| crystal | symmetry | system | method | remark | result |
|---|---|---|---|---|---|
| GeB2F8 | #5 | - | r2SCAN+rVV10 | - | isochoric molar heat capacity at 50 K 53 J/(mol K); isochoric molar heat capacity at 100 K 101 J/(mol K); isochoric molar heat capacity at 200 K 157 J/(mol K); isochoric molar heat capacity at 298 K 192 J/(mol K); isochoric molar heat capacity at 600 K 242 J/(mol K); isochoric molar heat capacity at 1000 K 261 J/(mol K) |
| double perovskite Ba2ScNbO6 | Fm-3m | - | r2SCAN, harmonic, at constant volume | - | harmonic vibrational heat capacity at 298 K calculated with r2SCAN 205 J/(mol K) |
| Al2Rh2Y | #139 | lattice fixed to that of YCo2Al2 | PBEsol+DMFT | - | γ 6.195 mJ/(mol K²) |
| Nb2TaHfN4 | #99 | - | PBEsol+DMFT | doubtful: differences from other cells or methods may come from unequal k-meshes, smearings or other settings | γ 7.744 mJ/(mol K²) |
| Zn6PtIr2 | #191 | - | DFT-r2SCAN | - | ΔE_hull 83 meV/atom; cohesive energy 3.49 eV per atom; density of states at the Fermi level 0.28 per eV per atom; γ_band 5.94 mJ/(mol K²); density 13.11 g/cm3; ΔH_f (incl. SOC) -0.278 eV per atom |
| Cu6PdNi5 | #71 | - | DFT-r2SCAN | - | ΔE_hull 95 meV/atom; cohesive energy 4.17 eV per atom; density of states at the Fermi level 0.76 per eV per atom; γ_band 21.6 mJ/(mol K²); density 9.54 g/cm3 |
| HfMgO3 | #148 | - | first-order quasi-harmonic phonons in HSE06 (with r2SCAN's k-mesh correction) | - | orientationally averaged CLTE at T = 300 K calculated with HSE06 8.1 ppm/°C; mean linear thermal expansion coefficient from 300 to 1000 K calculated with HSE06 9.63 ppm/°C; average Grüneisen parameter at 300 K (HSE06) 1.34; (∂P/∂T)_V at 300 K (HSE06) 3.69 MPa/K; B_Reuss at 300 K from HSE06 150.1 GPa; C_p(300 K) from HSE06 96.5 J/(mol K) |
| BaLi4 | #194 | - | DFT-r2SCAN | - | ΔE_hull 0.0 meV/atom; cohesive energy 1.67 eV per atom; density of states at the Fermi level 0.62 per eV per atom; γ_band 7.30 mJ/(mol K²); density 1.78 g/cm3 |
| SrNi2Si2N | I4/mmm | +1% uniaxial strain along [100] | PBEsol+DMFT | - | γ 5.724 mJ/(mol K²) |
| Au3Li4F12 | #204 | - | DFT-r2SCAN | - | ΔE_hull 50 meV/atom; cohesive energy 3.44 eV per atom; density of states at the Fermi level 0.80 per eV per atom; γ_band 35.7 mJ/(mol K²); density 6.19 g/cm3; ΔH_f (incl. SOC) -2.023 eV per atom |
| TbNiGa | Pnma | - | DFT-r2SCAN | - | ΔE_hull 0.0 meV/atom; density of states at the Fermi level 0.59 per eV per atom; γ_band 4.17 mJ/(mol K²); density 8.95 g/cm3 |
| Mn2YbSb2 | #164 | - | r2SCAN+rVV10 | - | ΔE_hull 0.0 meV/atom; cohesive energy 3.57 eV per atom; density of states at the Fermi level 0.15 per eV per atom; γ_band 1.75 mJ/(mol K²); density 6.97 g/cm3; ΔH_f (incl. SOC) -0.606 eV per atom |
| Au2AgIrBa6 | #146 | - | DFT-r2SCAN | - | ΔE_hull 35 meV/atom; cohesive energy 3.33 eV per atom; density of states at the Fermi level 0.54 per eV per atom; γ_band 12.6 mJ/(mol K²); density 5.91 g/cm3; ΔH_f (incl. SOC) -0.406 eV per atom |
| Mn3BaO4 | #47 | element: O | harmonic phonons (r2SCAN+U, with PBEsol+U's Born charges) | - | r2SCAN+U top-to-bottom frequency ratio of the first phonon gap (1 if gapless) 1; E_ZPE (r²SCAN+U) 45.7 meV/atom; vibrational entropy at 298 K (r2SCAN+U) 205.6 J/(mol K); harmonic isochoric heat capacity at 298 K from r2SCAN with a Hubbard U correction 174.4 J/(mol K); O phonon band center from r2SCAN+U 326 1/cm; average force constant of oxygen (r²SCAN+U) 111 N/m |
| MnLaNP | #129 | (001) in-plane biaxial strain of -1.5% | PBEsol+DMFT | - | γ 27.888 mJ/(mol K²) |
| Al2PdIr2FeTi2 | #115 | (001) in-plane biaxial strain of -2% | PBEsol+DMFT | - | γ 13.568 mJ/(mol K²) |